DFT results

Formula, Space group, Method, Result
orthorhombic CuMgRbS2, #67, PET-OMAD-S (machine-learned potential), unit cell volume 471.2 Å³; number of formula units Z 4; volume per atom 23.56 Å³
monoclinic CrFeN4Sc2, #5, r²SCAN+rVV10, unit cell volume (32 atoms) 325.8 Å³; volume per atom 10.18 Å³
hexagonal KPd2Tl, #194, DFT (r2SCAN), unit cell volume (8 atoms) 220.0 Å³; volume per atom 27.50 Å³
trigonal AlGaO8P2, #154, DFT (r2SCAN), unit cell volume 463.0 Å³; number of atoms in the cell 36
orthorhombic Nb8Sn, #69, DFT-PBEsol, unit cell volume 643.8 Å³; number of atoms in the cell 36; volume per atom 17.88 Å³
CdZnTe2, P3m1, DFT (LDA), unit cell volume (4 atoms) 121.9 Å³
trigonal HfO2Zr, #150, DFT-PBEsol, unit cell volume 149.0 Å³; number of atoms in the cell 12
tetragonal O9SnSr3Ti2, #123, MACE-MPA-0 (machine-learned potential), unit cell volume 191.8 Å³; number of formula units Z 1
tetragonal AsGe3La2Pd4, #99, DFT (r2SCAN), unit cell volume 194.9 Å³; number of atoms in the cell 10
hexagonal HfN, #186, DFT-PBE, unit cell volume (Z = 2) 58.70 Å³
monoclinic HfN4Si2, #11, DFT-PBEsol, unit cell volume 171.1 Å³; number of atoms in the cell 14
PbCl2-type ThS2, Pnma, optB88-vdW, unit cell volume 271.7 Å³; number of formula units Z 4
monoclinic AlF5Li2, #12, DFT (r2SCAN), unit cell volume (Z = 2) 167.8 Å³
double perovskite Ba2MgO6W, #225, PET-OMAD-S+D3(BJ) (machine-learned potential), unit cell volume 516.2 Å³; number of atoms in the cell 40
rhombohedral Na2O3S3V2, #160, SevenNet-l3i5 (machine-learned potential), unit cell volume (hexagonal axes) 449.7 Å³; number of atoms in the cell 30
tetragonal Cu2InSe4Tl, #82, DFT-PBE, unit cell volume (16 atoms) 416.7 Å³
Nb2IrAl3, P63/mmc, DFT-PBEsol, unit cell volume (12 atoms) 183.4 Å³
monoclinic Ba6Cl2STe3, #12, r²SCAN+rVV10, unit cell volume 889.4 Å³; number of formula units Z 2; volume per atom 37.06 Å³
layered LiCrO2, R-3m, r²SCAN+U, "unit cell volume (hexagonal axes, Z = 3) 104.8 Å³"
chalcopyrite CdGeP2, #122, DFT (r2SCAN), unit cell volume 359.2 Å³; number of formula units Z 4; volume per atom 22.45 Å³
monoclinic S2Si, #14, r²SCAN+rVV10, unit cell volume (Z = 4) 274.6 Å³; volume per atom 22.88 Å³
CsPbF3, Pna21, DFT (r2SCAN), unit cell volume (Z = 4) 443.0 Å³
Ca4Au4Sb3As, Imm2, DFT (r2SCAN), unit cell volume 595.9 Å³; number of formula units Z 2
Sc(CN2)F, C2/c, hybrid DFT (HSE06), unit cell volume (Z = 4) 279.0 Å³
fluorite-type CoSi2, Fm-3m, DFT-PBE, unit cell volume 153.8 Å³; number of formula units Z 4
MgBeC, P63/mmc, r²SCAN+rVV10, unit cell volume (6 atoms) 56.82 Å³
cubic CoMnSnTi, #216, MACE-MPA-0 (machine-learned potential), unit cell volume 230.9 Å³; number of atoms in the cell 16
monoclinic Ga3V7, #12, DFT (r2SCAN), unit cell volume 279.8 Å³; number of formula units Z 2
orthorhombic AuCdCsS2, #67, BLYP, unit cell volume 667.2 Å³; number of atoms in the cell 20; volume per atom 33.36 Å³
Pt2Cr3O7, P3, DFT (r2SCAN), unit cell volume (36 atoms) 379.4 Å³; volume per atom 10.54 Å³
orthorhombic Bi3Sc4Se, #65, DFT-PBEsol, unit cell volume 392.8 Å³; number of atoms in the cell 16
trigonal Ge12Si3Sn, #156, DFT-PBEsol, unit cell volume 366.0 Å³; number of atoms in the cell 16